crystal	symmetry	system	functional	result
Ca₂AlTiSi₂O₉F	P1, no. 1	at a temperature of 600 K	r2SCAN	lattice thermal conductivity 2.5 W/(m K); isotopically pure lattice thermal conductivity 2.5 W/(m K); lattice thermal conductivity in 100 nm grains 2.3 W/(m K); lattice thermal diffusivity 0.75 mm²/s; isochoric heat capacity 3.29 MJ/(m³ K); heat capacity weighted anharmonic linewidth percent of frequency 5.6
SnTa2O6	C2/c	at 300 K	r2SCAN	lattice thermal conductivity 3.2 W/(m K); isotopically pure lattice thermal conductivity 3.2 W/(m K); lattice thermal conductivity in 100 nm grains 2.5 W/(m K); lattice thermal diffusivity 1.3 mm²/s; isochoric heat capacity 2.48 MJ/(m³ K); heat capacity weighted anharmonic linewidth percent of frequency 3.3
Li₂EuGeS₄	I-42m, no. 121	at a temperature of 300 K	r2SCAN	lattice thermal conductivity 2.5 W/(m K); isotopically pure lattice thermal conductivity 2.5 W/(m K); lattice thermal conductivity in 100 nm grains 1.8 W/(m K); lattice thermal diffusivity 1.4 mm²/s; isochoric heat capacity 1.79 MJ/(m³ K); heat capacity weighted anharmonic linewidth percent of frequency 2.2
Pd₃P₂S₈	P-3m1, no. 164	at a temperature of 300 K	r2SCAN+rVV10	lattice thermal conductivity 2.8 W/(m K); isotopically pure lattice thermal conductivity 2.8 W/(m K); lattice thermal conductivity in 100 nm grains 1.9 W/(m K); lattice thermal diffusivity 1.8 mm²/s; isochoric heat capacity 1.55 MJ/(m³ K); heat capacity weighted anharmonic linewidth percent of frequency 0.82
Cu₂FeSiS₄	I-42m, no. 121	at a temperature of 300 K	r2SCAN	lattice thermal conductivity 7.5 W/(m K); isotopically pure lattice thermal conductivity 7.6 W/(m K); lattice thermal conductivity in 100 nm grains 3.3 W/(m K); lattice thermal diffusivity 3.7 mm²/s; isochoric heat capacity 2.03 MJ/(m³ K); heat capacity weighted anharmonic linewidth percent of frequency 2.2
Dy2W3O12	C2/c	at 600 K	r2SCAN	lattice thermal conductivity (a) 1.3 W/(m K); lattice thermal conductivity (b) 1.3 W/(m K); lattice thermal conductivity (c) 1.3 W/(m K)
Al₅As₃S₃	Pmm2, no. 25	at a temperature of 300 K	r2SCAN	lattice thermal conductivity 22 W/(m K); isotopically pure lattice thermal conductivity 22 W/(m K); lattice thermal conductivity in 100 nm grains 8.9 W/(m K); lattice thermal diffusivity 14 mm²/s; isochoric heat capacity 1.56 MJ/(m³ K); heat capacity weighted anharmonic linewidth percent of frequency 0.58
BeP₂	P4₁2₁2, no. 92	at a temperature of 600 K	r2SCAN	lattice thermal conductivity 25 W/(m K); isotopically pure lattice thermal conductivity 25 W/(m K); lattice thermal conductivity in 100 nm grains 11 W/(m K); lattice thermal diffusivity 11 mm²/s; isochoric heat capacity 2.32 MJ/(m³ K); heat capacity weighted anharmonic linewidth percent of frequency 0.80
orthorhombic Ru₂Ge₃	-	at a temperature of 300 K	r2SCAN	lattice thermal conductivity (a) 2.4 W/(m K); lattice thermal conductivity (b) 2.6 W/(m K); lattice thermal conductivity (c) 3.2 W/(m K)
CuGa₃As₂Se₂	P-4m2, no. 115	at a temperature of 600 K	r2SCAN	lattice thermal conductivity (a) 5.5 W/(m K); lattice thermal conductivity (b) 5.5 W/(m K); lattice thermal conductivity (c) 3.3 W/(m K)
CaMg₂TeO₆	R3, no. 146	at a temperature of 300 K	r2SCAN	lattice thermal conductivity (a) 7.2 W/(m K); lattice thermal conductivity (b) 7.2 W/(m K); lattice thermal conductivity (c) 6.2 W/(m K)
KLuS₂	R-3m, no. 166	at a temperature of 600 K	r2SCAN	lattice thermal conductivity 2.3 W/(m K); isotopically pure lattice thermal conductivity 2.3 W/(m K); lattice thermal conductivity in 100 nm grains 1.8 W/(m K); lattice thermal diffusivity 1.4 mm²/s; isochoric heat capacity 1.65 MJ/(m³ K); heat capacity weighted anharmonic linewidth percent of frequency 3.9
diopside-type CaMgGe₂O₆	-	at a temperature of 600 K	r2SCAN	lattice thermal conductivity 3.1 W/(m K); isotopically pure lattice thermal conductivity 3.1 W/(m K); lattice thermal conductivity in 100 nm grains 2.6 W/(m K); lattice thermal diffusivity 0.97 mm²/s; isochoric heat capacity 3.18 MJ/(m³ K); heat capacity weighted anharmonic linewidth percent of frequency 3.8
CrSi₂	Fddd, no. 70	at a temperature of 600 K	r2SCAN	lattice thermal conductivity (a) 14 W/(m K); lattice thermal conductivity (b) 11 W/(m K); lattice thermal conductivity (c) 15 W/(m K)
Fe(PO₄)F	C2/c, no. 15	at a temperature of 600 K	r2SCAN+U	lattice thermal conductivity (a) 2.7 W/(m K); lattice thermal conductivity (b) 1.2 W/(m K); lattice thermal conductivity (c) 2.4 W/(m K)
Yb(OH)₂Cl	Pnma, no. 62	at a temperature of 300 K	r2SCAN+rVV10	lattice thermal conductivity (a) 2.0 W/(m K); lattice thermal conductivity (b) 7.8 W/(m K); lattice thermal conductivity (c) 4.5 W/(m K)
SrTeS3	Pna21	at 300 K	r2SCAN+rVV10	lattice thermal conductivity (a) 0.70 W/(m K); lattice thermal conductivity (b) 0.56 W/(m K); lattice thermal conductivity (c) 0.60 W/(m K)
ZrSeS	P2₁/m, no. 11	at a temperature of 600 K	r2SCAN+rVV10	lattice thermal conductivity (a) 4.9 W/(m K); lattice thermal conductivity (b) 5.3 W/(m K); lattice thermal conductivity (c) 1.1 W/(m K)
double perovskite Ca₂GaNbO₆	-	at a temperature of 300 K	r2SCAN	lattice thermal conductivity (a) 5.7 W/(m K); lattice thermal conductivity (b) 5.3 W/(m K); lattice thermal conductivity (c) 5.9 W/(m K)
ordered InAs₀.₇₅P₀.₂₅	P-43m, no. 215	at a temperature of 600 K	r2SCAN+rVV10	lattice thermal conductivity 11 W/(m K); isotopically pure lattice thermal conductivity 11 W/(m K); lattice thermal conductivity in 100 nm grains 4.2 W/(m K); lattice thermal diffusivity 7.2 mm²/s; isochoric heat capacity 1.49 MJ/(m³ K); heat capacity weighted anharmonic linewidth percent of frequency 2.2
kappa-Ga2O3	Pna21	at 600 K	r2SCAN	lattice thermal conductivity 2.0 W/(m K); isotopically pure lattice thermal conductivity 2.0 W/(m K); lattice thermal conductivity in 100 nm grains 1.8 W/(m K); lattice thermal diffusivity 0.53 mm²/s; isochoric heat capacity 3.74 MJ/(m³ K); heat capacity weighted anharmonic linewidth percent of frequency 7.2
NaGdGeO₄	Pnma, no. 62	at a temperature of 300 K	r2SCAN	lattice thermal conductivity 3.8 W/(m K); isotopically pure lattice thermal conductivity 3.9 W/(m K); lattice thermal conductivity in 100 nm grains 2.7 W/(m K); lattice thermal diffusivity 1.7 mm²/s; isochoric heat capacity 2.28 MJ/(m³ K); heat capacity weighted anharmonic linewidth percent of frequency 2.3
In₂IrO₆	Pnnm, no. 58	at a temperature of 300 K	r2SCAN	lattice thermal conductivity 6.0 W/(m K); isotopically pure lattice thermal conductivity 6.0 W/(m K); lattice thermal conductivity in 100 nm grains 3.7 W/(m K); lattice thermal diffusivity 2.5 mm²/s; isochoric heat capacity 2.40 MJ/(m³ K); heat capacity weighted anharmonic linewidth percent of frequency 2.3
betaII-Li₂FeSiO₄	-	at a temperature of 600 K	r2SCAN+U	lattice thermal conductivity 4.6 W/(m K); isotopically pure lattice thermal conductivity 4.6 W/(m K); lattice thermal conductivity in 100 nm grains 3.5 W/(m K); lattice thermal diffusivity 1.3 mm²/s; isochoric heat capacity 3.60 MJ/(m³ K); heat capacity weighted anharmonic linewidth percent of frequency 3.5